Simulation summary

[r²SCAN with HSE06 band edges] Pb₂NbO₈Se₂Cl (space group P2₁, no. 4), N_O center, Wyckoff 2a (0.44, 0.22, 0.37), at the chemical potential limit that most favors the defect (remark: further charges may be stable): defect formation energy at the valence band maximum (q = +3) = 0.13 eV, defect formation energy at the valence band maximum (q = +2) = 1.62 eV, defect formation energy at the valence band maximum (q = +1) = 3.37 eV, defect formation energy at the valence band maximum (q = 0) = 4.21 eV, defect formation energy at the valence band maximum (q = -1) = 5.62 eV